DFT results

Task: estimate the r²SCAN with HSE06 band edges result for the O(i) defect in tetragonal ordered Sn0.5Ge0.5O2 (I41md, no. 109) (in the growth that favours it most) (remark: further charges may be stable).
Answer: formation energy with the Fermi level at midgap 3.65 eV

Q: What does r²SCAN+rVV10 with HSE06 band edges give for the V(Ag) defect in tetragonal K5AgO2S (P4/mmm, no. 123) (in the growth that favours it most)?
A: The formation energy with the Fermi level at midgap is 2.04 eV.

Task: estimate the r²SCAN+rVV10 with HSE06 band edges result for the Mg(Tm) defect in monoclinic Na3Tm2InSe6 (C2/m, no. 12) (in the growth that favours it most) (remark: further charges may be stable).
Answer: formation energy with the Fermi level at midgap -0.17 eV

Q: What does r²SCAN+rVV10 with HSE06 band edges give for the Al(Y) defect in orthorhombic Sr2YAlTe5 (Cmc21, no. 36) (in the growth that favours it most)?
A: The formation energy with the Fermi level at midgap is 0.81 eV.

Task: estimate the r²SCAN with HSE06 band edges result for the V(O) defect in hexagonal lanthanum fluorocarbonate (La(CO3)F) (P-62m, no. 189) (site 3g at 0.42 0 0.5, in the growth that favours it most) (remark: The perfect crystal gains by a distortion that a defect or a carrier set off in another calculation, so it is probably unstable at 0 K, and these numbers are for the undistorted form).
Answer: formation energy with the Fermi level at midgap 1.96 eV

Q: What does r²SCAN with HSE06 band edges give for the Al(Si) defect in rhombohedral barium metasilicate (BaSiO3) (R-3m, no. 166) (site 6c at 0 0 0.38, in the growth that favours it most) (remark: further charges may be stable; Its formation energy is below zero at every Fermi level, so either the crystal takes up this defect in bulk, or a competing phase that would limit it isn't listed)?
A: The formation energy with the Fermi level at midgap is -2.04 eV.

Q: What does r²SCAN+rVV10 with HSE06 band edges give for the N(Se) defect in tetragonal ordered Mg0.25Hg0.25Zn0.5Se (I-42m, no. 121) (in the growth that favours it most) (remark: further charges may be stable)?
A: The formation energy with the Fermi level at midgap is 3.08 eV.

Q: What does r²SCAN with HSE06 band edges give for the Al(Ge) defect in orthorhombic Cu2CdGeSe2S2 (Fmm2, no. 42) (in the growth that favours it most)?
A: The formation energy with the Fermi level at midgap is 0.57 eV.

Task: estimate the r²SCAN with HSE06 band edges result for the Sc(Cu) defect in delafossite copper scandium oxide (R-3m, no. 166) (in the growth that favours it most).
Answer: formation energy with the Fermi level at midgap 5.21 eV

Q: What does r²SCAN with HSE06 band edges give for the H(i) defect in orthorhombic antimony(III) oxide (Pccn, no. 56) (in the growth that favours it most)?
A: The formation energy with the Fermi level at midgap is 0.78 eV.

Q: What does r²SCAN with HSE06 band edges give for the Si(Al) defect in YAG (YAG) (Ia-3d, no. 230) (site 24d at 0.38 0 0.25, in the growth that favours it most) (remark: further charges may be stable)?
A: The formation energy with the Fermi level at midgap is -1.31 eV.

Task: estimate the r²SCAN+rVV10 with HSE06 band edges result for the H(i) defect in rhombohedral SrLaAsSe (R3m, no. 160) (in the growth that favours it most).
Answer: formation energy with the Fermi level at midgap 0.94 eV

Q: What does r²SCAN+rVV10 with HSE06 band edges give for the F(S) defect in monoclinic AcBi3S6 (P21/m, no. 11) (site 2e at 0.57 0.25 0.9, in the growth that favours it most) (remark: further charges may be stable)?
A: The formation energy with the Fermi level at midgap is 0.98 eV.

Task: estimate the r²SCAN with HSE06 band edges result for the Yb(Na) defect in triclinic sodium orthogermanate (Na4GeO4) (P-1, no. 2) (site 2i at 0.26 0.24 0.01, in the growth that favours it most) (remark: further charges may be stable).
Answer: formation energy with the Fermi level at midgap 0.39 eV

Q: What does r²SCAN with HSE06 band edges give for Sc vacancy in Sc2O2S (P63/mmc) (in the growth that favours it most)?
A: The formation energy with the Fermi level at midgap is 1.91 eV.

Q: What does r²SCAN with HSE06 band edges give for the Ge(Cu) defect in stannite-type Cu2HgGeS4 (in the growth that favours it most) (remark: further charges may be stable)?
A: The formation energy with the Fermi level at midgap is 1.55 eV.

Q: What does r²SCAN with HSE06 band edges give for the Cu(i) defect in rutile magnesium fluoride (P42/mnm, no. 136) (in the growth that favours it most) (remark: further charges may be stable)?
A: The formation energy with the Fermi level at midgap is 3.32 eV.

Task: estimate the r²SCAN with HSE06 band edges result for the F(S) defect in stannite-type copper cadmium tin sulfide (in the growth that favours it most).
Answer: formation energy with the Fermi level at midgap 1.02 eV

Task: estimate the r²SCAN+rVV10 with HSE06 band edges result for the Ho(Bi) defect in monoclinic Rb3Ac2BiS6 (C2/m, no. 12) (in the growth that favours it most).
Answer: formation energy with the Fermi level at midgap 0.25 eV

Q: What does r²SCAN with HSE06 band edges give for Cu on Zn's site in kesterite Cu2ZnSnSe4 (I-4) (in the growth that favours it most)?
A: The formation energy with the Fermi level at midgap is 0.22 eV.

Q: What does r²SCAN+rVV10 with HSE06 band edges give for the O(As) defect in tetragonal ordered MgSn0.5Si0.5As2 (I-4, no. 82) (in the growth that favours it most)?
A: The formation energy with the Fermi level at midgap is 2.09 eV.

Q: What does r²SCAN+rVV10 with HSE06 band edges give for F on Te's site in Sb2Te2S (R-3m) (in the growth that favours it most)?
A: The formation energy with the Fermi level at midgap is 0.97 eV.

Q: What does r²SCAN+rVV10 with HSE06 band edges give for the C(P) defect in orthorhombic Cs2RbInP2 (Ibam, no. 72) (in the growth that favours it most)?
A: The formation energy with the Fermi level at midgap is 3.51 eV.

Q: What does r²SCAN+rVV10 with HSE06 band edges give for the Tm(Ba) defect in tetragonal Ba2OTe (P4/nmm, no. 129) (site 2a at 0.75 0.25 0, in the growth that favours it most)?
A: The formation energy with the Fermi level at midgap is -0.79 eV.